Within DFT (r2SCAN), Mg₂TiSn (No. 123) is found to have a unit cell volume of 78.95 Å³ and a number of formula units Z of 1.
Fe₃Co (No. 123) was studied in DFT (r2SCAN), where its volume of the unit cell equals 46.00 Å³ and its number of formula units Z equals 1.
Within DFT-PBEsol, NbAs (P-6m2) is found to have a volume of the conventional unit cell (2 atoms) of 34.26 Å³.
Sr₂Ti₂AsF₅ (No. 13) was studied in r²SCAN+U, where its unit cell volume equals 664.8 Å³ and its number of atoms in the cell equals 40.
Within r²SCAN+rVV10, Ag2CdBr4 (Cmmm) is found to have a volume of the conventional unit cell (14 atoms) of 370.9 Å³ and a volume per atom of 26.49 Å³.
CaPbF6 (R-3) was studied in DFT (r2SCAN) (remark: doubtful), where its volume of the unit cell (hexagonal axes) equals 405.8 Å³ and its number of atoms in the cell equals 24.
WMo₂Si₂C₅ (No. 156) was studied in DFT (LDA), where its cell volume equals 115.0 Å³ and its number of atoms in the cell equals 10.
Within DFT-PBEsol, BaPt₂P₄ (No. 71) is found to have a cell volume (14 atoms) of 273.2 Å³.
Sb₄As₂SeS₂ (No. 12) was studied in DFT (r2SCAN) (remark: doubtful: it relaxed to a cell whose proportions differ from the given one's by over 8%), where its conventional cell volume equals 504.1 Å³ and its number of formula units Z equals 2.
TiPtNi₂Si₄ (No. 6) was studied in PET-OMat-S (machine-learned potential) (remark: doubtful: it relaxed to a cell whose proportions differ from the given one's by over 8%), where its cell volume V (Z = 1) equals 110.8 Å³.
Rb2NaGaI4 (P2/m) was studied in DFT (r2SCAN), where its volume of the unit cell (Z = 1) equals 339.2 Å³.
GaAlSb₂ (No. 122) was studied in DFT (LDA), where its unit cell volume equals 447.8 Å³ and its number of formula units Z equals 4.
Within HSE06+D3(BJ), As₃Se₂SCl₃ (No. 146) is found to have a unit-cell volume (hexagonal axes, Z = 3) of 607.4 Å³.
Within optB88-vdW, V₂SeS₃H₂ (No. 6) is found to have a cell volume V of 112.2 Å³ and a number of formula units Z of 1.
Within DFT-PBEsol, KTlI₂ (No. 164) is found to have a unit cell volume (Z = 1) of 169.1 Å³.
Within PBE+D3(BJ), Sn2SSe3 (P-3m1) is found to have a cell volume (12 atoms) of 283.5 Å³ and a volume per atom of 23.62 Å³.